Calculated properties

Calculations on Na2Li2Ca4SbAsP2 in Pm, monoclinic with HSE06 yield an average distance between As and its 8 nearest neighbours of 2.944 Å and an average distance between Sb and its 8 nearest neighbours of 3.017 Å.